{"formula": "Zr2Ta2FeCo", "sg": "P422", "case": "periodic 2/2 multilayer", "xc": "MACE-MPA-0 (machine-learned potential)", "formation energy [eV atom⁻¹]": -0.2}
{"formula": "Ni3Al2Te", "sg": "R-3m", "xc": "r2SCAN", "formation energy [eV atom⁻¹]": -0.4}
{"formula": "C8H6N3NaO2", "sg": "C2/c", "xc": "r2SCAN+rVV10", "formation energy [eV atom⁻¹]": -0.3}
{"formula": "Sr3Mg2Bi4", "sg": "C2/m", "xc": "MACE-MPA-0 (machine-learned potential)", "formation energy [eV atom⁻¹]": -0.7}